DFT results

According to DFT-PBE, Sr2F3Cl (R3m, no. 160) has a volume of the unit cell (hexagonal axes) of 372.9 Å³, a number of atoms in the cell of 18 and a volume per atom of 20.72 Å³.
At the DFT-HSE06 level, InPd2La2 (P4/mbm, no. 127) shows a unit cell volume of 249.6 Å³, a number of atoms in the cell of 10 and a volume per atom of 24.96 Å³.
According to vdW-DF-cx, TeS2 (P-3m1) has a volume of the unit cell of 71.49 Å³ and a number of atoms in the cell of 3.
According to DFT-r2SCAN, Li2MgTi3O8 (P213) has a unit cell volume of 584.6 Å³ and a number of atoms in the cell of 56.